Simulation summary

* Ti2In (Cmcm), -2.25% biaxial strain in the (001) plane: DFT-r2SCAN lowest ω_opt(Γ) (< 0 if imaginary) 20.34 cm⁻¹